Computed values

Crystal; Symmetry; Case; Method; Remark; Result; measured
WMoGe; No. 160; -; r²SCAN; -; mean atomic volume 16 Å^3/atom; -
B2NP; No. 156; -; GGA-PBE; -; computed VBM–CBM gap 0.4 eV; -
TmCr5In; P63/mmc; -; GGA-PBE; -; "a 5.030 Å; unit-cell edge length c 19.96 Å"; -
2H-SnS2; P-3m1; +1.6% biaxial strain in the (0001) plane, other dimensions held; PBE+D3(BJ); -; static relative permittivity 16; unstrained SnS2 (P-3m1): static permittivity = 6.2 (along c, infrared reflectivity)
Mg4HfTiO8; No. 17; -; r²SCAN; -; "a 6.042 Å; lattice constant b 6.073 Å; unit-cell edge length c 8.500 Å"; -
Th2N2Se; No. 164; -; HSE; -; computed VBM–CBM gap 2.3 eV; -
PdPtAgH; No. 156; -; r²SCAN+rVV10; -; "wavenumber of the lowest optical phonon at the Γ point 54 cm^-1; maximum zone-center phonon frequency without the nonanalytic correction 513 cm^-1"; -
glaserite-type NaBaPO4; -; -; HSE; -; "computed minimum direct band gap 6.50 eV; density ρ 4.09 g/cc; energy above the convex hull of competing phases 47 meV/atom"; NaBaPO4 (phase not stated): density = 4.27 g/cm³ (Eu-doped)
ScInN2; No. 166; -; GGA-PBEsol; without LO-TO splitting; highest-frequency Γ mode without LO–TO splitting 582 cm^-1; -
KMnFeF7; No. 74; -; r²SCAN+U; -; "max. atomic moment 4.09 μB; magnetization 0.08 T; energy of the lowest non-ferromagnetic order relative to the ferromagnetic state -57.8 meV per magnetic atom"; -
KAg2BS3; No. 59; -; r²SCAN+rVV10; -; formation energy -0.6 eV/atom; -
TaMoS4; -; P atom occupying a S lattice site (P_S) (next to 1 Mo and 2 Ta) in a sheet, 4.17% P-doped; GGA-PBE; -; work function φ 5.9 eV; -